DFT results

Nb3Ru4Zn [P4/mmm] | DFT-r2SCAN | interband ε2 (0.5 eV): 46 | interband ε2 (0.75 eV): 41 | interband ε2 (1 eV): 28 | interband ε2 (1.25 eV): 30 | interband ε2 (1.5 eV): 37 | interband ε2 (2 eV): 34
Sm-Cu-In compound Sm2Cu2In [P4/mbm] | DFT-r2SCAN | interband ε2 (3 eV): 13 | interband ε2 (5 eV): 6.0
lanthanum thorium phosphide La4ThP5 [I4/m] | r²SCAN+rVV10 | interband ε2 (0.5 eV): 1.4 | interband ε2 (0.75 eV): 0.51 | interband ε2 (1 eV): 0.30 | interband ε2 (1.25 eV): 0.52 | interband ε2 (1.5 eV): 3.1 | interband ε2 (2 eV): 7.9
Zr-Fe-Zn compound Zr2FeZn [P4/mmm] | DFT-r2SCAN | interband ε2 (3 eV): 18 | interband ε2 (5 eV): 8.9